Calculated properties

We ran r²SCAN+U on SrV₂O(PO₄)₂ (space group #62) and found that its electron DOS effective mass is 18 m0, its effective density of states at the conduction band edge at 300 K is 1.9e+21 cm⁻³, its ΔE to next CB (same spin) is 0.00 eV, its ΔE from CBM to opposite-spin CBM is 1.24 eV, its hole effective mass is 4.3 m0 and its hole DOS effective mass is 3.7 m0.

When GdInPo₂ (space group #166) is calculated with r²SCAN+rVV10, the electron DOS effective mass is 1.6 m0, the effective density of states at the conduction band edge at 300 K is 5.3e+19 cm⁻³, the ΔE to next CB (same spin) is 0.09 eV, the hole effective mass is 0.21 m0, the hole DOS effective mass is 0.22 m0 and the effective density of states at the valence band edge at 300 K is 2.6e+18 cm⁻³.